DFT results

When Ga3Al2P4As (space group Cm) is calculated with GFN1-xTB (tight binding), the cell volume V is 446.1 Å³ and the number of formula units Z is 2.
We ran DFT-PBEsol on Zn2Sb (space group P4/nmm) and found that its cell volume V (6 atoms) is 111.8 Å³.
We ran SevenNet-l3i5 (machine-learned potential) on AlGa$_2$PAs$_2$ (space group Imm2) and found that its cell volume V is 271.2 Å³, its number of atoms in the cell is 12 and its volume per atom is 22.60 Å³.
We ran DFT-PBE on FeSi-type OsSi (space group P2$_1$3) and found that its cell volume V (Z = 4) is 109.7 Å³ and its volume per atom is 13.71 Å³.
We ran DFT (r2SCAN) on CaNb$_2$S$_6$ (space group P-1) and found that its cell volume V (Z = 4) is 839.5 Å³.
When Nb4ZnC2As (space group P-6m2) is calculated with PET-OMAD-S (machine-learned potential), the cell volume V (8 atoms) is 113.2 Å³ and the volume per atom is 14.15 Å³.
When BaSi3 (space group P21/m) is calculated with r2SCAN+rVV10, the cell volume V is 193.0 Å³ and the number of formula units Z is 2.
When NaNi2TeO6 (space group C2) is calculated with r2SCAN+U, the cell volume V is 259.6 Å³, the number of atoms in the cell is 20 and the volume per atom is 12.98 Å³.